TiLa3O4Cl5 (Pnma), -3% biaxial strain parallel to (100), zero out-of-plane strain | HSE | mean distance to the nearest neighbour 2.381 Å | shortest distance from La to its first shell of neighbours 2.220 Å | longest distance from La to its first shell of neighbours 2.262 Å